{"formula": "Hf₂NbTe₂", "sg": "I4/mmm", "xc": "r2SCAN+D4", "cell volume V (10 atoms) [Å³]": 243.7, "volume per atom [Å³]": 24.37}
{"formula": "Zr₈C₅", "sg": "R-3m", "xc": "r2SCAN", "cell volume V (hexagonal axes) [Å³]": 627.5, "number of formula units Z": 3}
{"formula": "Y₂SbSe", "sg": "P4/mmm", "xc": "PBEsol", "cell volume V (4 atoms) [Å³]": 104.0}
{"formula": "Nb₂WMo₂S₁₀", "sg": "Cm", "xc": "r2SCAN+D3(BJ)", "cell volume V (Z = 2) [Å³]": 550.3}
{"formula": "ZnSe₂ (zinc diselenide)", "sg": "P-42₁m", "xc": "HSE06", "cell volume V (Z = 2) [Å³]": 171.9}
{"formula": "TaNb2CN2", "sg": "C2/m", "xc": "MACE-MPA-0 (machine-learned potential)", "cell volume V [Å³]": 266.6, "number of formula units Z": 4}
{"formula": "ordered In₀.₈Al₀.₂P", "sg": "R3m", "xc": "r2SCAN", "cell volume V (hexagonal axes, 30 atoms) [Å³]": 739.7}
{"formula": "Ti₄Mn₃Fe", "sg": "P4/mmm", "xc": "MACE-MPA-0 (machine-learned potential)", "cell volume V [Å³]": 105.1, "number of formula units Z": 1, "volume per atom [Å³]": 13.14}
{"formula": "SrHgSn", "sg": "P6₃mc", "xc": "r2SCANh", "cell volume V [Å³]": 174.6, "number of atoms in the cell": 6}
{"formula": "Ag3AsSe3", "sg": "R3c", "xc": "r2SCAN+rVV10", "cell volume V (hexagonal axes, Z = 6) [Å³]": 966.4}
{"formula": "YZr₄N₆", "sg": "C2/m", "xc": "r2SCAN", "cell volume V (Z = 2) [Å³]": 295.0}
{"formula": "CaCu₃Ga₂", "sg": "Cmmm", "xc": "PBEsol", "cell volume V (12 atoms) [Å³]": 186.5}
{"formula": "KLiCdS₂", "sg": "R3m", "xc": "r2SCAN+rVV10", "cell volume V (hexagonal axes, Z = 18) [Å³]": 2066}
{"formula": "Ag₂HgGeSSe₃", "sg": "Cm", "xc": "PET-OMat-S (machine-learned potential)", "cell volume V [Å³]": 424.4, "number of formula units Z": 2, "volume per atom [Å³]": 26.53}
{"formula": "Al (aluminium)", "sg": "I-43d", "xc": "r2SCAN", "cell volume V (12 atoms) [Å³]": 205.7}
{"formula": "CaSc₂ZrO₆", "sg": "R-3", "xc": "MACE-MPA-0 (machine-learned potential)", "cell volume V (hexagonal axes, Z = 3) [Å³]": 416.0}